First-principles data

Calculations on SnPbSSe (R3m) with SOGGA yield a cell volume per atom of 25.6 Å^3/atom.
Calculations on Ru2MoNb5 (I4/mmm) with r2SCAN meta-GGA yield a real part of the dielectric function at 633 nm of -8.1 and an imaginary part of the dielectric constant at a wavelength of 633 nm of 43.